DFT results

Crystal	Case	Method	Transition level above valence band (+1/0) [eV]	Transition level below conduction band (+1/0) [eV]	Transition level above valence band (0/-1) [eV]	Transition level below conduction band (0/-1) [eV]
α-Ga4GeO8	N_O defect, 4i position, fractional coordinates 0.11, 0, 0.7	r2SCAN with HSE06 band edges	0.63	3.62	2.69	1.56